pyrochlore Y<sub>2</sub>Pt<sub>2</sub>O<sub>7</sub> | r2SCAN | formation energy: -2.25 eV atom⁻¹
Sc<sub>4</sub>Ir<sub>3</sub>Pd [P4/mmm, tetragonal] | r2SCAN | formation energy: -1.08 eV atom⁻¹